Computed values

MnNiP (P6̄2m) was studied in PBE, where its volume of the conventional unit cell (9 atoms) equals 102.9 Å³ and its volume per atom equals 11.44 Å³.
Within r2SCAN, TiNiPt₂ (I4/mmm) is found to have a unit cell volume (Z = 2) of 111.8 Å³.
MgTe (Pmmn) was studied in r2SCAN, where its unit cell volume equals 432.6 Å³ and its number of formula units Z equals 6.
AgAl₂Te₃I (Cm) was studied in OFR2, where its cell volume equals 455.3 Å³, its number of formula units Z equals 2 and its volume per atom equals 32.52 Å³.
Within r2SCAN, CsZnPH₄Br₄ (P2₁/c) is found to have a unit cell volume (Z = 4) of 1078 Å³.
Hf₂Ti₄PdSb (Pm) was studied in PBEsol, where its unit cell volume (8 atoms) equals 140.7 Å³.
NbPt (Pmma) was studied in PET-OMAD-S (machine-learned potential), where its unit cell volume equals 63.65 Å³, its number of formula units Z equals 2 and its volume per atom equals 15.91 Å³.
Within LDA, Mg₂Zn₄SSe₅ (P3m1) is found to have a volume of the conventional unit cell of 274.8 Å³ and a number of atoms in the cell of 12.
Within PBEsol, rock-salt PbSe (Fm-3m) is found to have a unit-cell volume (8 atoms) of 227.2 Å³.
Ba₂HfTiSe₆ (P3̄m1) was studied in SevenNet-l3i5 (machine-learned potential), where its unit cell volume (10 atoms) equals 280.0 Å³ and its volume per atom equals 28.00 Å³.
Within PET-OMat-S (machine-learned potential), Fe₃Co₄Si (P4/mmm) is found to have a unit cell volume (Z = 1) of 90.16 Å³ and a volume per atom of 11.27 Å³.
FrRb₂Ag₃Sb₂ (R3̄m) was studied in B1WC, where its unit cell volume (hexagonal axes) equals 814.1 Å³, its number of atoms in the cell equals 24 and its volume per atom equals 33.92 Å³.